Simulation summary

| crystal | space group | functional | remark | result | measured |
|---|---|---|---|---|---|
| trigonal SZn | P3m1 | r2SCAN | - | first-order pressure coefficient of the electronic gap 58.6 meV/GPa; computed V(dE_g/dV) -4.60 eV; computed logarithmic volume derivative of the minimum direct bandgap -4.60 eV; bulk modulus B 78.6 GPa | SZn (cubic, F-43m): bulk modulus 78 GPa (polycrystal, 293 K, isotropic average from single-crystal data); SZn (phase not stated): pressure slope of the gap 57 meV/GPa (direct gap) |
| monoclinic C₁₀H₄N₂S₄ | P2₁/c | r2SCAN+rVV10 | - | first-order pressure coefficient of the electronic gap -50.0 meV/GPa; computed V(dE_g/dV) 0.60 eV; computed logarithmic volume derivative of the minimum direct bandgap 0.50 eV; bulk modulus B 11.9 GPa | - |
| KLi6BiO6 | R-3m | r2SCAN | - | first-order pressure coefficient of the electronic gap 56.3 meV/GPa; computed V(dE_g/dV) -5.04 eV; computed logarithmic volume derivative of the minimum direct bandgap -5.04 eV; bulk modulus B 89.5 GPa | - |
| orthorhombic FeInMgO₄ | Imma | r2SCAN+U | - | first-order pressure coefficient of the electronic gap 7.5 meV/GPa; computed V(dE_g/dV) -1.26 eV; computed logarithmic volume derivative of the minimum direct bandgap -1.36 eV; fractional change in magnetic moment per fractional change in volume 0.02; bulk modulus B 169 GPa | - |
| rhombohedral AlFe₄Si₂V | R-3m | r2SCAN | - | first-order pressure coefficient of the electronic gap 3.2 meV/GPa; computed V(dE_g/dV) -0.85 eV; computed logarithmic volume derivative of the minimum direct bandgap -1.09 eV; bulk modulus B 262 GPa | - |
| triclinic C₁₃H₁₃NO | P-1 | r2SCAN+rVV10 | - | first-order pressure coefficient of the electronic gap -137 meV/GPa; computed V(dE_g/dV) 1.70 eV; computed logarithmic volume derivative of the minimum direct bandgap 1.81 eV; bulk modulus B 12.5 GPa | - |
| cubic Ho₂MgSe₄ | Fd-3m | r2SCAN+rVV10 | 4f levels left out | first-order pressure coefficient of the electronic gap -26.5 meV/GPa; computed V(dE_g/dV) 1.58 eV; computed logarithmic volume derivative of the minimum direct bandgap 1.58 eV; bulk modulus B 59.9 GPa | - |
| NH4CdCl3-type I₃RbSn | - | r2SCAN+rVV10 | - | first-order pressure coefficient of the electronic gap -59.6 meV/GPa; computed V(dE_g/dV) 1.00 eV; computed logarithmic volume derivative of the minimum direct bandgap 0.98 eV; bulk modulus B 16.8 GPa | - |
| rhombohedral ordered Zr₀.₇₅Ti₀.₂₅Se₂ | R-3m | r2SCAN+rVV10 | - | first-order pressure coefficient of the electronic gap -103 meV/GPa; computed V(dE_g/dV) 2.82 eV; computed logarithmic volume derivative of the minimum direct bandgap 2.82 eV; bulk modulus B 27.4 GPa | - |
| triclinic Cs₂In₂O₁₆Te₆ | P-1 | r2SCAN | - | first-order pressure coefficient of the electronic gap 2.0 meV/GPa; computed V(dE_g/dV) -0.06 eV; computed logarithmic volume derivative of the minimum direct bandgap 0.17 eV; bulk modulus B 28.1 GPa | - |
| CuPS4 | C2/c | r2SCAN+rVV10 | - | first-order pressure coefficient of the electronic gap -110 meV/GPa; computed V(dE_g/dV) 1.23 eV; computed logarithmic volume derivative of the minimum direct bandgap 0.48 eV; bulk modulus B 11.1 GPa | - |
| orthorhombic CoO₄V | Cmcm | r2SCAN+U | - | first-order pressure coefficient of the electronic gap 2.1 meV/GPa; computed V(dE_g/dV) -0.25 eV; computed logarithmic volume derivative of the minimum direct bandgap -0.42 eV; bulk modulus B 118 GPa | - |
| tetragonal Ba₂O₆VZr | I4/mmm | r2SCAN+U | - | first-order pressure coefficient of the electronic gap -18.0 meV/GPa; computed V(dE_g/dV) 2.97 eV; computed logarithmic volume derivative of the minimum direct bandgap 2.97 eV; fractional change in magnetic moment per fractional change in volume 0.65; bulk modulus B 166 GPa | - |
| orthorhombic AsCo₂HO₅ | Pnnm | r2SCAN+U | - | first-order pressure coefficient of the electronic gap -6.8 meV/GPa; computed V(dE_g/dV) 0.60 eV; computed logarithmic volume derivative of the minimum direct bandgap 0.60 eV; fractional change in magnetic moment per fractional change in volume 0.01; bulk modulus B 88.0 GPa | - |
| triclinic MgO₄V₂ | P1 | r2SCAN+U | - | first-order pressure coefficient of the electronic gap -6.4 meV/GPa; computed V(dE_g/dV) 1.13 eV; computed logarithmic volume derivative of the minimum direct bandgap 1.07 eV; fractional change in magnetic moment per fractional change in volume 0.23; bulk modulus B 177 GPa | - |
| Ba2TiOF6 | Cc | r2SCAN | - | first-order pressure coefficient of the electronic gap -5.5 meV/GPa; computed V(dE_g/dV) 0.34 eV; computed logarithmic volume derivative of the minimum direct bandgap 0.47 eV; bulk modulus B 61.7 GPa | - |
| trigonal Ge₂HfO₉Sr₃ | P-3m1 | r2SCAN | - | first-order pressure coefficient of the electronic gap 71.1 meV/GPa; computed V(dE_g/dV) -13.0 eV; computed logarithmic volume derivative of the minimum direct bandgap -13.7 eV; bulk modulus B 184 GPa | - |
| tetragonal AlTe₂Tl | I4/mcm | r2SCAN+rVV10 | - | first-order pressure coefficient of the electronic gap -75.7 meV/GPa; computed V(dE_g/dV) 2.14 eV; computed logarithmic volume derivative of the minimum direct bandgap 2.14 eV; bulk modulus B 28.3 GPa | - |
| cubic C₃Cs₂O₉Sr₂ | I2₁3 | r2SCAN | - | first-order pressure coefficient of the electronic gap 26.5 meV/GPa; computed V(dE_g/dV) -1.19 eV; computed logarithmic volume derivative of the minimum direct bandgap -1.18 eV; bulk modulus B 44.9 GPa | - |
| C16H28Cl2N4PdS2 | P-1 | r2SCAN+rVV10 | - | first-order pressure coefficient of the electronic gap -17.7 meV/GPa; computed V(dE_g/dV) 0.20 eV; computed logarithmic volume derivative of the minimum direct bandgap 0.05 eV; bulk modulus B 11.1 GPa | - |
| tetragonal AlNaSe₂ | I4/mcm | r2SCAN | - | first-order pressure coefficient of the electronic gap 118 meV/GPa; computed V(dE_g/dV) -3.61 eV; computed logarithmic volume derivative of the minimum direct bandgap -4.11 eV; bulk modulus B 30.5 GPa | - |
| double perovskite AlO₆SbSr₂ | - | r2SCAN | - | first-order pressure coefficient of the electronic gap 68.7 meV/GPa; computed V(dE_g/dV) -12.2 eV; computed logarithmic volume derivative of the minimum direct bandgap -12.2 eV; bulk modulus B 177 GPa | - |
| cubic AuO₆ScSr₂ | Fm-3m | r2SCAN | - | first-order pressure coefficient of the electronic gap 23.8 meV/GPa; computed V(dE_g/dV) -3.76 eV; computed logarithmic volume derivative of the minimum direct bandgap -3.76 eV; bulk modulus B 158 GPa | - |
| trigonal Mo₃Se₄Te₄W | P3m1 | r2SCAN+rVV10 | - | first-order pressure coefficient of the electronic gap 53.2 meV/GPa; computed V(dE_g/dV) -1.96 eV; computed logarithmic volume derivative of the minimum direct bandgap -1.96 eV; bulk modulus B 36.8 GPa | - |